First-principles data

## hexagonal O3 Sc1 Y1 (P6_3/mmc)
GGA-PBE results
volume of the conventional unit cell: 137.3 Å³
number of atoms in the cell: 10
volume per atom: 13.73 Å³

## tetragonal Bi4 Sc5 Se1 (I4/mmm)
BEEF-vdW results
volume of the conventional unit cell: 531.5 Å³
number of formula units Z: 2

## orthorhombic Ca1 O8 S2 Sr1 (Pmmn)
HSE results
volume of the conventional unit cell (48 atoms): 663.4 Å³

## rhombohedral B1 Hf4 N3 (R-3m)
r²SCAN results
volume of the conventional unit cell (hexagonal axes): 292.6 Å³
number of formula units Z: 3
volume per atom: 12.19 Å³

## rhombohedral Bi6 Mo1 O12 (R-3)
r²SCAN results
volume of the conventional unit cell (hexagonal axes): 877.2 Å³
number of formula units Z: 3

## monoclinic GaAl7C32N16H32Br24 (C2)
r2SCAN+D4 results
volume of the conventional unit cell: 3447 Å³
number of atoms in the cell: 224
volume per atom: 15.39 Å³

## orthorhombic Ag1 Au2 Ca2 (Immm)
r²SCAN results
volume of the conventional unit cell (Z = 2): 234.4 Å³

## AuInTe2 (I-42d)
r2SCAN+D3(BJ)-ATM results
volume of the conventional unit cell (16 atoms): 526.8 Å³